DFT results

Formula	Symmetry	System	Functional	Remark	Defect formation energy with EF halfway between the VBM and CBM [eV]
ScSiTe3	P-31m	As on Te's site, in the growth that favours it most	r²SCAN+rVV10 with HSE06 band edges	-	1.14
Ba2TmNbO6	Fm-3m	Zr on Tm's site, in the growth that favours it most	r²SCAN with HSE06 band edges	further charges may be stable	-1.79
AuInS	P2_1/c, #14	S antisite on the In site, at the chemical potential limit most favorable to the defect	r²SCAN with HSE06 band edges	-	3.03
ordered In1.5Ga0.5O3	Ia-3, #206	substitutional Mg impurity at the Ga site, at the chemical potential limit most favorable to the defect	r²SCAN with HSE06 band edges	further charges may be stable	1.30
AgCd2GaS4	Pmn21	Cd on Ga's site, in the growth that favours it most	r²SCAN with HSE06 band edges	-	0.68
Ag2MgSiTe4	I-42m, #121	Te vacancy, at the chemical potential limit most favorable to the defect	r²SCAN+rVV10 with HSE06 band edges	further charges may be stable	2.40
La4Si2O7S3	I4_1/amd, #141	substitutional F impurity at the O site, Wyckoff 32i, x = 0.12, y = 0.11, z = 0.04, growth conditions giving the defect its lowest formation energy	r²SCAN with HSE06 band edges	-	0.85
Y3ScO6	Ia-3	Mg on Sc's site, in the growth that favours it most	r²SCAN with HSE06 band edges	-	0.39